Calculated properties

Task: estimate the PET-OMAD-S (machine-learned potential) result for Tl4HClBr2 in P2/m.
Answer: volume of the conventional unit cell 239.0 Å³, number of formula units Z 1 and volume per atom 29.87 Å³

Q: What does DFT (LDA) give for CdInGaSnAs4 in I-4?
A: The volume of the conventional unit cell (Z = 2) is 413.0 Å³.

Q: What does DFT (r2SCAN) give for LiNb3O8 in P21/c?
A: The volume of the conventional unit cell is 551.0 Å³ and the number of atoms in the cell is 48.

Task: estimate the DFT (r2SCAN) result for La3Mg3Pt2Au in P-62m.
Answer: volume of the conventional unit cell 216.1 Å³ and number of formula units Z 1